DFT results

When the (110) surface of K2MnS2 in Ibam (ending in K over S) is calculated with r²SCAN+rVV10, the outer atoms move out from slab middle (K) is -0.17 Å. We ran r2SCAN on the (310) surface plane of Ba7Sr4Ca in C2/m (terminated by Ba7Sr4Ca over Ba7Sr4Ca) and found that its outer atoms move out from slab middle (Ca) is -0.41 Å. We ran r²SCAN+U on the (001) surface plane of BaMo2O2(P2O7)2 in P21/c (terminated by O (out of MoO2) over a half layer of O, a half layer of O2P2, a half layer of O, MoO (out of MoO2) and OP) and found that its outer atoms move out from slab middle (O) is 0.23 Å. When the (100) surface of LaPd2SbP in P4/nmm (ending in LaPd2SbP over LaPd2SbP) is calculated with r2SCAN, the outer atoms move out from slab middle (La) is -0.24 Å, the outer atoms move out from slab middle (Sb) is 0.26 Å and the outer atoms move out from slab middle (P) is 0.11 Å. We ran r2SCAN on the (111) surface of Ti2NiIr in Fm-3m (ending in half a plane of Ni over Ti) and found that its outer atoms move out from slab middle (Ni) is -0.48 Å. We ran r2SCAN on the (100) surface plane of SrPtIn in Pnma (terminated by Sr over In) and found that its outer atoms move out from slab middle (Sr) is -0.11 Å. We ran r2SCAN on the (10-10) surface plane of BaNbO3 in P63/mmc (terminated by a half layer of Ba2O2 over 2 O) (remark: The ionisation energy lies outside the usual range, so it may be wrong) and found that its outer atoms move out from slab middle (Ba) is -0.24 Å and its outer atoms move out from slab middle (O) is -0.21 Å. When the (10-10) surface plane of magnetoplumbite-type strontium dodecaaluminate (terminated by Sr (out of SrAl6O2) over O, a half layer of O, Al6O2 (out of SrAl6O2) and 2 O) is calculated with r2SCAN, the outer atoms move out from slab middle (Sr) is -0.05 Å. We ran r2SCAN on the (0001) surface plane of Sc4RuCu2Ga in R-3m (terminated by a half layer of Ga over Sc) and found that its outer atoms move out from slab middle (Ga) is -0.27 Å. When the (001) surface of SrAg2Si2 in I4/mmm (ending in half a plane of Ag over Si) is calculated with r2SCAN, the outer atoms move out from slab middle (Ag) is -0.33 Å. When the (001) surface plane of LaCoAl4 in Pmma (terminated by La over 2 Al) is calculated with r2SCAN, the outer atoms move out from slab middle (La) is -0.10 Å. We ran r2SCAN on the (11-20) surface of HoMo6Se8 in R-3 (ending in Se over Se and Mo) and found that its outer atoms move out from slab middle (Se) is 0.05 Å. We ran r2SCAN on the (1-10) surface plane of SrRuF6 in P-1 (terminated by F over F and F) and found that its outer atoms move out from slab middle (F) is -0.02 Å. When the (010) surface plane of PdSn4 in Ccce (terminated by 2 Sn over Pd) is calculated with r2SCAN, the outer atoms move out from slab middle (Sn) is -0.10 Å. When the (001) surface plane of C5H10CuO6 in P21 (terminated by O over 2 H) is calculated with r²SCAN+rVV10, the outer atoms move out from slab middle (O) is -0.02 Å. When the (110) surface plane of Ti4TaC5 in I4/m (terminated by TiC over TiC and TaC) is calculated with r2SCAN, the outer atoms move out from slab middle (Ti) is -0.15 Å and the outer atoms move out from slab middle (C) is -0.06 Å.